Simulation summary

rhombohedral K4HgSb2 (No. 166)
functional: r²SCAN with spin-orbit coupling
spin splitting at the conduction edge in r2SCAN: 0.000 meV
spin splitting at the valence edge in r2SCAN: 0.000 meV
linear coefficient of the conduction edge's spin splitting in r2SCAN: 0.00 eV Å
linear coefficient of the valence edge's spin splitting in r2SCAN: 0.00 eV Å
valley splitting of the valence edge in r2SCAN: 0.000 meV